HfTiBS [P63mc]
functional: r²SCAN+SOC
unit-cell volume: 116.6 Å³
number of formula units Z: 2

Cu2SnSTeSe [P2_1]
functional: PBEsol
conventional cell volume: 279.1 Å³
number of formula units Z: 2

BaYF$_{5}$ [P-1]
functional: r2SCAN
conventional cell volume (Z = 6): 619.1 Å³

HfTa$_{2}$N [P4/nmm]
functional: MACE-MPA-0 (machine-learned potential)
cell volume: 119.7 Å³
number of atoms in the cell: 8

Ca$_{2}$AcCu$_{3}$O$_{6}$ [C2/m]
functional: r²SCAN+rVV10
unit cell volume (48 atoms): 603.4 Å³
volume per atom: 12.57 Å³

Mg3Hg2O5 [Immm]
functional: r2SCAN
cell volume (20 atoms): 234.8 Å³

YZn$_{3}$Ru$_{2}$ [Cmmm]
functional: HSE06
unit cell volume (Z = 2): 199.8 Å³

MgCaTe2 [P4/mmm]
functional: PET-OMAD-S+D3(BJ) (machine-learned potential)
unit-cell volume: 108.9 Å³
number of atoms in the cell: 4

CSi$_{3}$O$_{8}$ [R3m]
functional: PBEsol
conventional cell volume (hexagonal axes, 36 atoms): 545.9 Å³
volume per atom: 15.16 Å³

akimotoite (MgSiO3) [R-3]
functional: PBEsol
unit-cell volume (hexagonal axes): 265.1 Å³
number of formula units Z: 6

LaVAl$_{2}$ [R-3m]
functional: r2SCAN
unit cell volume (hexagonal axes): 1517 Å³
number of atoms in the cell: 72

PbY$_{2}$O$_{2}$ [I4/mmm]
functional: r²SCAN+rVV10
cell volume V (10 atoms): 203.5 Å³

Ga$_{2}$FeAsS$_{3}$ [Cm]
functional: r2SCAN
remark: not the ground state
unit-cell volume: 317.8 Å³
number of formula units Z: 2
volume per atom: 22.70 Å³

LiAlSe2 [Pna21]
functional: r²SCAN+rVV10
unit-cell volume: 367.2 Å³
number of atoms in the cell: 16

Ir2Cu3Al3 [P3m1]
functional: PBEsol
volume of the unit cell: 113.2 Å³
number of atoms in the cell: 8

Ti$_{4}$MnRh [P4/mmm]
functional: r2SCAN
unit-cell volume: 90.12 Å³
number of formula units Z: 1